We ran r2SCAN on NbAuSn2 (Imma) and found that its density is 10.02 g cm⁻³, its energy above the lowest-energy combination of other phases is 177 meV/atom, its crystal binding energy relative to isolated atoms is 4.07 eV atom⁻¹ and its N(EF) is 0.52 per eV per atom.

We ran r2SCAN on Nb4VMo (P-3m1) and found that its density is 8.49 g cm⁻³.